DFT results

## Ba13 Sr3 in Amm2, no. 38
r2SCAN meta-GGA results
energy above hull: 0.0 meV/atom
cohesive energy: 2.05 eV/atom
states at Fermi level: 0.40 per eV per atom
unenhanced Sommerfeld coefficient: 14.9 mJ/(mol K²)
density: 3.27 g/cm³

## Ba2AgZn6Al in C2/m
r2SCAN meta-GGA results
energy above hull: 86 meV/atom
cohesive energy: 2.13 eV/atom
states at Fermi level: 0.44 per eV per atom
unenhanced Sommerfeld coefficient: 10.3 mJ/(mol K²)
density: 5.75 g/cm³

## Bi1 O8 Te1 Y2 in Cmmm, no. 65
r2SCAN meta-GGA results
energy above hull: 114 meV/atom
cohesive energy: 5.21 eV/atom
states at Fermi level: 0.14 per eV per atom
unenhanced Sommerfeld coefficient: 4.0 mJ/(mol K²)
density: 6.30 g/cm³
formation energy with spin-orbit coupling: -2.205 eV/atom

## B2 Ir1 Pd3 in C2/m, no. 12
r2SCAN meta-GGA results
energy above hull: 45 meV/atom
cohesive energy: 5.55 eV/atom
states at Fermi level: 0.28 per eV per atom
unenhanced Sommerfeld coefficient: 4.02 mJ/(mol K²)
density: 11.64 g/cm³
formation energy with spin-orbit coupling: -0.236 eV/atom

## Sc3TeSe2 in Immm
r2SCAN meta-GGA results
energy above hull: 89 meV/atom
cohesive energy: 4.83 eV/atom
states at Fermi level: 0.64 per eV per atom
unenhanced Sommerfeld coefficient: 9.06 mJ/(mol K²)
density: 5.26 g/cm³
formation energy with spin-orbit coupling: -1.592 eV/atom

## Cu1 N4 Ti8 in C2/m, no. 12
r2SCAN meta-GGA results
energy above hull: 64 meV/atom
cohesive energy: 5.94 eV/atom
states at Fermi level: 0.55 per eV per atom
unenhanced Sommerfeld coefficient: 16.8 mJ/(mol K²)
density: 5.19 g/cm³

## La2Ag3Al5 in Ibam
r2SCAN meta-GGA results
energy above hull: 5 meV/atom
cohesive energy: 3.87 eV/atom
states at Fermi level: 0.46 per eV per atom
unenhanced Sommerfeld coefficient: 10.8 mJ/(mol K²)
density: 5.77 g/cm³

## Ga1 Nb2 Sb3 in P-4m2, no. 115
r2SCAN meta-GGA results
energy above hull: 15 meV/atom
cohesive energy: 4.21 eV/atom
states at Fermi level: 0.25 per eV per atom
unenhanced Sommerfeld coefficient: 3.60 mJ/(mol K²)
density: 8.40 g/cm³
formation energy with spin-orbit coupling: -0.318 eV/atom

## Fe1 Ga2 Mg6 in P-62m, no. 189
r2SCAN meta-GGA results
energy above hull: 111 meV/atom
cohesive energy: 2.29 eV/atom
states at Fermi level: 0.39 per eV per atom
unenhanced Sommerfeld coefficient: 8.19 mJ/(mol K²)
density: 3.32 g/cm³

## Ir4 La2 Sb1 Sn3 in P-4m2, no. 115
r2SCAN meta-GGA results
energy above hull: 8 meV/atom
cohesive energy: 5.57 eV/atom
states at Fermi level: 0.38 per eV per atom
unenhanced Sommerfeld coefficient: 9.0 mJ/(mol K²)
density: 11.54 g/cm³
formation energy with spin-orbit coupling: -0.683 eV/atom

## Sr6Sb2PSe in P21/c
r2SCAN+rVV10 results
energy above hull: 98 meV/atom
cohesive energy: 3.73 eV/atom
states at Fermi level: 0.21 per eV per atom
unenhanced Sommerfeld coefficient: 4.9 mJ/(mol K²)
density: 4.04 g/cm³
formation energy with spin-orbit coupling: -1.379 eV/atom

## HfTa3B4 in Pmm2
r2SCAN meta-GGA results
energy above hull: 1 meV/atom
cohesive energy: 7.74 eV/atom
states at Fermi level: 0.21 per eV per atom
unenhanced Sommerfeld coefficient: 3.92 mJ/(mol K²)
density: 13.69 g/cm³
formation energy with spin-orbit coupling: -0.869 eV/atom